With r²SCAN+U, we obtain for Fe₃LaBa₂O₈ (space group P4/mmm) an energy offset ΔE to the next same-spin valence band of 0.98 eV. With r²SCAN+U+rVV10, we obtain for ordered Rb₁.₅Li₀.₅MnCl₄ (space group P-3m1) an energy offset ΔE to the next same-spin valence band of 0.01 eV.